DFT results

1. orthorhombic BTi (space group Cmmm, no. 65): r2SCAN conventional cell volume (Z = 6) 134.2 Å³, volume per atom 11.18 Å³
2. monoclinic MnNbO₄ (space group C2/m, no. 12): r²SCAN+U conventional cell volume (Z = 4) 308.9 Å³, volume per atom 12.87 Å³
3. PbSi3CGe3 (space group Pmm2): HISS+SOC conventional cell volume 158.6 Å³, number of atoms in the cell 8
4. orthorhombic CdO₃Sr₂ (space group Immm, no. 71): r2SCAN conventional cell volume 188.0 Å³, number of atoms in the cell 12, volume per atom 15.67 Å³
5. trirutile O₆Ta₂V: PBEsol (remark: not the ground state) conventional cell volume 203.3 Å³, number of formula units Z 2
6. triclinic Ca₃Co₁₆HgO₃₂ (space group P1, no. 1): r²SCAN+U conventional cell volume (Z = 1) 598.0 Å³
7. IrNiGeSi (space group P21/m): PET-OMat-S (machine-learned potential) conventional cell volume 114.3 Å³, number of formula units Z 2
8. Al2PAs (space group C2): PET-MAD-S 1.6 (machine-learned potential) conventional cell volume (8 atoms) 173.6 Å³
9. orthorhombic HfNO₂Y (space group I2₁2₁2₁, no. 24): PBEsol conventional cell volume 256.2 Å³, number of formula units Z 4
10. ZrTaSnSe6 (space group P3m1): r²SCAN+rVV10 conventional cell volume 221.6 Å³, number of formula units Z 1
11. β-CrHgO₄: r2SCAN conventional cell volume (Z = 4) 360.0 Å³
12. hexagonal Ge₃Ir₆Si₃Zr (space group P6̄m2, no. 187): PBEsol conventional cell volume (Z = 1) 197.4 Å³, volume per atom 15.19 Å³
13. monoclinic Ni₃TaTi (space group C2/m, no. 12): r2SCAN conventional cell volume 262.8 Å³, number of formula units Z 4
14. tetragonal Al₄NP₂Sb (space group P4̄m2, no. 115): PET-OMAD-S (machine-learned potential) conventional cell volume 151.5 Å³, number of formula units Z 1
15. monoclinic Ge₃PdPt₃Si (space group Pm, no. 6): PBEsol conventional cell volume (Z = 1) 126.4 Å³
16. monoclinic Sb₃ScSeTe₅ (space group Cm, no. 8): LDA conventional cell volume (Z = 2) 593.2 Å³
17. tetragonal Cd₂SeTe (space group I4̄2d, no. 122): HSE06 conventional cell volume 512.5 Å³, number of formula units Z 4
18. rhombohedral BiF₄Rb (space group R3̄m, no. 166): r2SCAN conventional cell volume (hexagonal axes, 18 atoms) 329.2 Å³
19. cubic KO₃Ta: r2SCAN conventional cell volume (5 atoms) 63.80 Å³
20. orthorhombic Ga₃InN₄ (space group Pmn2₁, no. 31): r2SCAN conventional cell volume 197.4 Å³, number of formula units Z 2
21. Bi3GaSi6O18 (space group P3): r²SCANh conventional cell volume 383.9 Å³, number of formula units Z 1
22. orthorhombic Cu₃Hf₃Ti₂ (space group Immm, no. 71): r2SCAN conventional cell volume 269.6 Å³, number of formula units Z 2, volume per atom 16.85 Å³
23. monoclinic BaGaLuO₂Se₂ (space group P2₁/c, no. 14): r²SCAN+rVV10 conventional cell volume (28 atoms) 620.8 Å³
24. orthorhombic Ag₄Al₂GaInS₈ (space group Amm2, no. 38): r2SCAN conventional cell volume 702.4 Å³, number of atoms in the cell 32, volume per atom 21.95 Å³
25. Fe2MnGa (space group Fm-3m): MS2 conventional cell volume (16 atoms) 182.9 Å³
26. trigonal Al₂NiTi (space group P3m1, no. 156): SevenNet-l3i5 (machine-learned potential) conventional cell volume (Z = 1) 59.58 Å³
27. monoclinic Na₃O₆SbSr₂ (space group C2/m, no. 12): r2SCAN conventional cell volume (Z = 2) 347.8 Å³
28. wurtz-stannite CdCu₂S₄Si: r²SCAN+rVV10 conventional cell volume 302.1 Å³, number of formula units Z 2, volume per atom 18.88 Å³
29. Ag4Br3Cl (space group Pm-3m): r2SCAN conventional cell volume 188.1 Å³, number of formula units Z 1
30. orthorhombic CN₂NbTi₂ (space group Immm, no. 71): PET-MAD-S 1.6 (machine-learned potential) conventional cell volume (Z = 2) 122.2 Å³
31. tetragonal CNb₂ (space group P4₂/mnm, no. 136): PBEsol conventional cell volume (Z = 2) 83.87 Å³
32. K3MnO4 (space group I-42m): SevenNet-0+D3(BJ) (machine-learned potential) conventional cell volume (Z = 2) 290.0 Å³